Formula; Space group; Case; Method; Remark; Result; lab value
monoclinic manganese(III) chloride; C2/m, no. 12; -; r2SCAN+U+rVV10; -; total magnetic moment per atom 0.00 μB per atom; -
tetragonal Ge1 S4 Zn2; I-4, no. 82; temperature: 300, doping: 19; r2SCAN meta-GGA; -; "conductivity effective mass m*_c for 10¹⁹ cm⁻³ n-type doping at 300 K 0.30 mₑ; Fermi surface complexity factor at an electron concentration of 10¹⁹ cm⁻³ and 300 K 1.1; doping-optimised n-type power factor along the most favourable axis at 300 K for a 10 fs scattering time 5.5 μW/(cm K²); hole inertial (conductivity) effective mass at 300 K for p = 10¹⁹ cm⁻³ 0.90 mₑ; Fermi surface complexity factor at a hole concentration of 10¹⁹ cm⁻³ and 300 K 5.4; maximum p-type power factor along the best axis at 300 K (τ = 10 fs) 34.0 μW/(cm K²)"; -
cubic lithium magnesium antimonide LiMgSb; F-43m, no. 216; -; HSE06+D3; -; "calculated E_g (direct) 2.88 eV; calculated density 3.74 g/cm3; formation energy ΔE_cp relative to the most competing phases -46 meV atom⁻¹"; -
tetragonal lithium magnesium platinum antimonide LiMgPt2Sb2; P-4m2, no. 115; wavelength: 633, thickness: 10; GGA-PBEsol; -; "smallest eigenvalue of the plasma frequency tensor 6.17 eV; width of the hyperbolic energy window 0.00 eV; difference in reflectivity between polarization directions at a wavelength of 633 nm 0 points"; -
TiC2; P6/mmm; -; PET-OMat-S (machine-learned potential); doubtful: it relaxed to a cell whose proportions differ from the given one's by over 8%; formation energy 0.50 eV per atom; -
monoclinic Ge1 Nb2 O6; Cc, no. 9; -; r2SCAN meta-GGA; -; calculated E_P at the smallest direct gap 0.00 eV; -
cubic titanium cobalt germanide Ti4Co7Ge6; Im-3m, no. 229; Ru at the Co position (Ru_Co) (6-fold site), 14.3% Ru doping; PW91; doubtful: the average over energy may be far from the value at the Fermi level itself, and can even change the other way; electronic density of states near the Fermi level (within about 0.4 eV) 0.487 states/eV per atom; -
hexagonal zirconium trichloride; P6_3/mcm, no. 193; -; r2SCAN+rVV10; -; "calculated density 3.13 g/cm3; formation energy ΔE_cp relative to the most competing phases 9 meV atom⁻¹; cohesive energy (E_coh) 4.59 eV per atom"; ZrCl3 (phase not stated): density 3.05 g/cm³
monoclinic cesium metaphosphate; P2_1/c, no. 14; -; HSE06 hybrid DFT; -; "electronic part of the relative permittivity (ε_el) 2.32; lowest zone-center optical phonon frequency 38 cm-1; highest Γ-point phonon frequency including LO–TO splitting 1328 cm-1"; -
tetragonal lithium palladium silicide Li3PdSi2; I4_1/amd, no. 141; -; r2SCAN meta-GGA; -; "calculated density 3.92 g/cm3; formation energy ΔE_cp relative to the most competing phases -28 meV atom⁻¹; cohesive energy (E_coh) 3.49 eV per atom; total DOS at the Fermi energy 0.20 per eV per atom"; -
monoclinic molybdenum oxydichloride; C2/m, no. 12; -; r2SCAN+rVV10; -; "calculated density 4.00 g/cm3; formation energy ΔE_cp relative to the most competing phases -15 meV atom⁻¹; cohesive energy (E_coh) 4.44 eV per atom; total DOS at the Fermi energy 0.41 per eV per atom"; density 3.9 g/cm³ (monoclinic)
KFeSe2; C2/m; -; r2SCAN meta-GGA; -; V/N 28.9 Å^3/atom; -
tetragonal lithium telluride; P4/nmm, no. 129; -; GGA-PBE; -; "calculated density 3.64 g/cm3; formation energy ΔE_cp relative to the most competing phases 55 meV atom⁻¹; cohesive energy (E_coh) 2.87 eV per atom"; "Li2Te (Fm-3m): cohesive energy 2.97 eV per atom (heats of formation); Li2Te (fluorite, Fm-3m): density 3.39 g/cm³ (X-ray)"
rhombohedral Bi2 S1 Se1 Te1; R3m, no. 160; isolated sheet, 1L; PET-OMat-S+D3(BJ) (machine-learned potential); -; cleavage energy 0.35 J/m2; -
6R-lead iodide; R-3m, no. 166; isolated sheet, layer count 2; DFT-LDA; -; cleavage energy 0.12 J/m2; -
double perovskite tricalcium tungstate; -; -; HSE06 hybrid DFT; -; calculated E_g (direct) 4.91 eV; -
trigonal C1 N2 Nb1 W2; P3m1, no. 156; -; GGA-PBEsol; -; "lowest Γ-point phonon frequency excluding acoustic modes (imaginary reported as negative) 115.5 cm-1; ab-plane electron-phonon resistivity at 300 K 23.79 μΩ cm; ρ_ph(300 K) along c 28.09 μΩ cm; EPC constant λ 0.514; electronic MFP λ_e (T = 300 K) 6.266 nm"; -
hexagonal vanadium gold aluminum carbide V4AuAlC2; P-6m2, no. 187; -; GGA-PBEsol; -; intrinsic resistivity at 300 K 19.8 μΩ cm; -
cubic magnesium nickel silver antimonide Mg4NiAg3Sb4; P-43m, no. 215; -; GGA-PBEsol; -; "calculated density 6.265 g/cm3; average nearest-neighbour interatomic distance 2.675 Å; length of lattice vector a 6.351 Å; average bond length from Ni to its 8 closest atoms 2.642 Å; average bond length from Ag to its 8 closest atoms 2.788 Å"; -
SrLaCrRuO6; P21; -; r2SCAN meta-GGA; -; "calculated density 6.60 g/cm3; formation energy ΔE_cp relative to the most competing phases 10 meV atom⁻¹; cohesive energy (E_coh) 5.86 eV per atom"; -
hexagonal sodium niobium selenide NaNbSe2; P6_3/mmc, no. 194; -; r2SCAN meta-GGA; -; "calculated density 5.57 g/cm3; cohesive energy (E_coh) 4.34 eV per atom"; -
B20 PtAl; P213; at 2.5 GPa; DFT-LDA; -; electronic density of states near the Fermi level (within about 0.2 eV) 0.203 states/eV per atom; -
α-molybdenum trioxide; Pnma, no. 62; -; r2SCAN+rVV10; -; formation energy -2.07 eV per atom; formation enthalpy -745.2 kJ/mol, or -1.931 eV/atom (molybdite, 298 K)
tetragonal B2 N1 P1; P-4m2, no. 115; -; r2SCAN meta-GGA; -; formation energy -0.44 eV per atom; -